First-principles data

[r²SCAN] SrCa2I6 in P-6: unit cell volume (Z = 1) = 325.3 Å³
[r²SCAN] Cu2Ti4SbP5 in Fmm2: conventional cell volume = 736.2 Å³, number of formula units Z = 4
[r²SCAN] NaInGe in F-43m: unit cell volume (Z = 4) = 287.8 Å³
[r²SCAN] Mg9Zn10SnTe20 in I-4: volume of the conventional unit cell = 2531 Å³, number of formula units Z = 2
[r²SCAN] Ta3Nb in Cmcm: cell volume = 288.8 Å³, number of formula units Z = 4
[HSE06] Li5PSe in P4/mmm: unit-cell volume = 104.7 Å³, number of atoms in the cell = 7
[r2SCAN+SOC] Ru2CuAl3 in Cmmm: unit cell volume (Z = 2) = 157.3 Å³
[r²SCAN] Mn3ScO6 in Ibca: conventional cell volume = 864.8 Å³, number of formula units Z = 8, volume per atom = 10.81 Å³
[r²SCAN] L21 ScCu2Ga: cell volume V (Z = 4) = 230.6 Å³
[PET-MAD-S 1.6 (machine-learned potential)] Rb2PbHfSe4 in P1: volume of the unit cell (Z = 3) = 729.3 Å³
[r2SCAN+rVV10] PaPo2 in P4/nmm: unit cell volume = 198.6 Å³, number of formula units Z = 2
[SevenNet-l3i5+D3(BJ) (machine-learned potential)] half-Heusler ScPdSb in F-43m: volume of the unit cell = 249.2 Å³, number of formula units Z = 4
[r²SCAN] Y2Co17 in R-3m: cell volume V (hexagonal axes) = 715.9 Å³, number of formula units Z = 3, volume per atom = 12.56 Å³
[PBE] ZrNbN2 in P-6m2: cell volume = 45.47 Å³, number of atoms in the cell = 4
[r²SCAN] Si2P3H in Cc: unit-cell volume = 426.0 Å³, number of atoms in the cell = 24
[r²SCAN] MgHf3Zr2N6 in C2/m: unit cell volume (24 atoms) = 278.6 Å³, volume per atom = 11.61 Å³
[r²SCAN] MnPdGe in P-62m: unit cell volume = 138.5 Å³, number of formula units Z = 3, volume per atom = 15.39 Å³
[HSE06] Mn3CoSn8 in P422: cell volume V = 261.9 Å³, number of atoms in the cell = 12
[LDA] GaAl3P2As2 in Cmm2: unit cell volume = 339.1 Å³, number of formula units Z = 2, volume per atom = 21.19 Å³
[r²SCAN] La2ZrV2N6 in I4/mmm: unit-cell volume (22 atoms) = 277.4 Å³, volume per atom = 12.61 Å³
[r²SCAN] AuPS4 in C2/m: volume of the conventional unit cell = 750.5 Å³, number of formula units Z = 4
[PBE] Li2(BF4)F in I41/amd: unit cell volume (Z = 4) = 337.3 Å³, volume per atom = 10.54 Å³
[r²SCAN] Mn2Ir in I4/mmm: conventional cell volume = 84.78 Å³, number of atoms in the cell = 6, volume per atom = 14.13 Å³
[AM05] CsI2 in C2/m: cell volume V (12 atoms) = 711.9 Å³
[PBEsol] Sr3Hf2TiO9 in P4/mmm: unit-cell volume = 197.2 Å³, number of atoms in the cell = 15
[r²SCAN] MnFe4 in Fmmm: volume of the conventional unit cell (Z = 4) = 242.0 Å³, volume per atom = 12.10 Å³
[r²SCAN] SrPtIn4 in Cmcm: unit cell volume = 590.9 Å³, number of formula units Z = 4
[SevenNet-l3i5 (machine-learned potential)] HfZr2N3 in Immm: volume of the conventional unit cell (Z = 2) = 144.7 Å³, volume per atom = 12.05 Å³
[r²SCAN] ZrTiIn2 in P4/mmm: volume of the unit cell = 82.24 Å³, number of formula units Z = 1, volume per atom = 20.56 Å³
[r²SCAN] Sc5IrIn4 in P4/mmm: cell volume (10 atoms) = 211.9 Å³, volume per atom = 21.19 Å³
[r2SCAN+SOC] Lu2In in P63/mmc: cell volume = 155.1 Å³, number of formula units Z = 2
[r2SCAN+rVV10] NaAg2YCl6 in R3: cell volume V (hexagonal axes) = 741.0 Å³, number of atoms in the cell = 30